First-principles data

Compound, Symmetry, Method, Result
ordered RbK₀.₂₅Na₀.₂₅Li₀.₅Te, I-42m, DFT (PBEsol), Voigt–Reuss–Hill shear modulus 7.54 GPa; Young's modulus (Voigt–Reuss–Hill average) 19.72 GPa; C11 29.65 GPa; C12 8.19 GPa; C13 13.32 GPa
MgYIr4, F-43m, MACE-MPA-0 (machine-learned potential), Voigt–Reuss–Hill shear modulus 60.90 GPa; Young's modulus (Voigt–Reuss–Hill average) 165.6 GPa; C11 260.3 GPa; C12 165.4 GPa; C44 71.98 GPa; Poisson's ratio (Voigt–Reuss–Hill average) 0.360
NbMoAs3, Cm, PET-OMAD-S (machine-learned potential), Voigt–Reuss–Hill shear modulus 64.38 GPa; Young's modulus (Voigt–Reuss–Hill average) 162.0 GPa; frequency of the highest optical mode at Γ in the computed cell 306.8 1/cm; alloy formation enthalpy from the C2/m parent compounds Mo₂As₃ and Nb₂As₃ 2.652 meV/atom; Poisson's ratio (Voigt–Reuss–Hill average) 0.258; longitudinal sound velocity vl (polycrystalline) 5.042 km/s
KTaSe₂ (potassium tantalum selenide), P6₃/mmc, MACE-MPA-0 (machine-learned potential), Voigt–Reuss–Hill shear modulus 34.81 GPa; Young's modulus (Voigt–Reuss–Hill average) 87.48 GPa; C11 124.2 GPa; C12 54.76 GPa; C13 22.05 GPa; C33 102.9 GPa
RbK₂ScCl₆ (rubidium potassium scandium chloride), R-3, PET-OMat-S (machine-learned potential), Voigt–Reuss–Hill shear modulus 5.39 GPa; Young's modulus (Voigt–Reuss–Hill average) 14.41 GPa; C11 23.68 GPa; C12 13.43 GPa; C13 9.71 GPa; C33 20.01 GPa
NbCu2, P6/mmm, MACE-MPA-0 (machine-learned potential), Voigt–Reuss–Hill shear modulus 59.83 GPa; Young's modulus (Voigt–Reuss–Hill average) 161.7 GPa; C11 294.4 GPa; C12 119.5 GPa; C13 128.1 GPa; C33 289.3 GPa
Cd3HgS2SeTe, Amm2, PET-OMat-S (machine-learned potential), Voigt–Reuss–Hill shear modulus 13.60 GPa; Young's modulus (Voigt–Reuss–Hill average) 36.95 GPa; frequency of the highest optical mode at Γ in the computed cell 241.4 1/cm; alloy formation enthalpy from the Amm2 parent compounds Cd₄S₂SeTe and Hg₄S₂SeTe 9.003 meV/atom; Poisson's ratio (Voigt–Reuss–Hill average) 0.359; longitudinal sound velocity vl (polycrystalline) 3.306 km/s
Zn₃TeN₄, I-42m, PET-OMat-S (machine-learned potential), Voigt–Reuss–Hill shear modulus 68.66 GPa; Young's modulus (Voigt–Reuss–Hill average) 175.0 GPa; C11 181.8 GPa; C12 101.5 GPa; C13 102.8 GPa; C33 186.3 GPa
MgYNO, Pca2₁, DFT (PBEsol), Voigt–Reuss–Hill shear modulus 86.59 GPa; Young's modulus (Voigt–Reuss–Hill average) 211.6 GPa; Poisson's ratio (Voigt–Reuss–Hill average) 0.222; longitudinal sound velocity vl (polycrystalline) 7.163 km/s; shear sound speed (polycrystalline) 4.282 km/s
intermetallic Be₂Zn, Fd-3m, PET-OMat-S (machine-learned potential), Voigt–Reuss–Hill shear modulus 79.36 GPa; Young's modulus (Voigt–Reuss–Hill average) 190.8 GPa; C11 217.4 GPa; C12 51.47 GPa; C44 77.05 GPa; Poisson's ratio (Voigt–Reuss–Hill average) 0.202
intermetallic Fe₁₂CoNi₃, Pm-3m, EAM (force field), Voigt–Reuss–Hill shear modulus 66.57 GPa; Young's modulus (Voigt–Reuss–Hill average) 175.7 GPa; frequency of the highest optical mode at Γ in the computed cell 311.3 1/cm; alloy formation enthalpy from the Fm-3m parent compounds Fe₃Co and Fe₃Ni 0.083 meV/atom; Poisson's ratio (Voigt–Reuss–Hill average) 0.320; longitudinal sound velocity vl (polycrystalline) 5.582 km/s
CsBe₄P₂As, P4/mmm, PET-MAD-S 1.6 (machine-learned potential), Voigt–Reuss–Hill shear modulus 40.42 GPa; Young's modulus (Voigt–Reuss–Hill average) 96.45 GPa; C11 146.3 GPa; C12 5.73 GPa; C13 24.20 GPa; C33 80.72 GPa